Simulation summary

the C15b YMgNi4 (111) surface (terminated by Ni over Y and, on the other side, terminated by Mg over 3 Ni) was studied in DFT-r2SCAN, where its surface energy averaged over both terminations equals 1.90 J/m² and its tensile surface stress averaged over both faces and all in-plane directions equals 2.3 N/m.

the rhombohedral Sc6Mg3O (0001) surface (space group No. 166) (terminated by 3 Sc over Sc3Mg3 and, on the other side, terminated by O over 3 Sc) was studied in DFT-r2SCAN, where its surface energy averaged over both terminations equals 1.09 J/m² and its tensile surface stress averaged over both faces and all in-plane directions equals 0.0 N/m.